Computed values

When ZnBa$_{2}$B$_{6}$O$_{12}$ (P$\bar{1}$) is calculated with r²SCAN (remark: without LO-TO splitting), the ω$_{max}$(Γ) is 1532 cm^-1.
We ran r2SCAN+rVV10 on AuYCaTe$_{3}$ (P2$_{1}$/m) (remark: without LO-TO splitting) and found that its ω$_{max}$(Γ) is 189 cm^-1.
We ran r2SCAN+rVV10 on Ag$_{3}$YTe$_{3}$ (R$\bar{3}$) (remark: without LO-TO splitting) and found that its ω$_{max}$(Γ) is 157 cm^-1.
We ran Stillinger-Weber (force field) on Cd3Zn3S2Se4 (P3m1) (-0.8% uniaxial strain along [1-100]) (remark: without LO-TO splitting) and found that its ω$_{max}$(Γ) is 422 cm^-1.
We ran SevenNet-l3i5 (machine-learned potential) on AlRu$_{2}$Ta$_{3}$ (P4/mmm) (remark: without LO-TO splitting) and found that its ω$_{max}$(Γ) is 278 cm^-1.
We ran r²SCAN on Pd$_{2}$Pt (Cmcm) (-1.5% uniaxial strain parallel to [001]) (remark: without LO-TO splitting) and found that its ω$_{max}$(Γ) is 216 cm^-1.
We ran r2SCAN+U on AgZnFeF6 (P-31c) (remark: without LO-TO splitting) and found that its ω$_{max}$(Γ) is 521 cm^-1.
We ran r2SCAN+U on serrabrancaite (MnPO$_{4}$·H$_{2}$O) (remark: without LO-TO splitting) and found that its ω$_{max}$(Γ) is 3319 cm^-1.
We ran r2SCAN+D4 on Sb4N6O (Pnnm) (remark: without LO-TO splitting) and found that its ω$_{max}$(Γ) is 953 cm^-1.
We ran r²SCAN on Cd$_{2}$MgS$_{3}$ (I$\bar{4}$m2) (remark: without LO-TO splitting) and found that its ω$_{max}$(Γ) is 352 cm^-1.
We ran PET-OMat-S (machine-learned potential) on InFeCe$_{3}$ (Pm$\bar{3}$m) (remark: without LO-TO splitting) and found that its ω$_{max}$(Γ) is 126 cm^-1.
When RuTi$_{5}$ (Cmmm) is calculated with PET-OMat-S (machine-learned potential) (remark: without LO-TO splitting), the ω$_{max}$(Γ) is 258 cm^-1.